Calculated properties

Task: estimate the DFT (r2SCAN) result for Y5Ga2As in I4/mcm.
Answer: number of interstitial electrons per formula unit 0.23

Q: What does DFT (r2SCAN) give for F3N4Sr8 in C2/m, no. 12?
A: The number of interstitial electrons per formula unit is 0.43.

Task: estimate the DFT (r2SCAN) result for CaLa3Y3 in P-1.
Answer: number of interstitial electrons per formula unit 0.13

Q: What does DFT (r2SCAN) give for Ba2SrZn in P4mm, no. 99?
A: The number of interstitial electrons per formula unit is 0.04.

Task: estimate the DFT (r2SCAN) result for Ba2Ca3Sr5 in C2/m, no. 12.
Answer: number of interstitial electrons per formula unit 0.41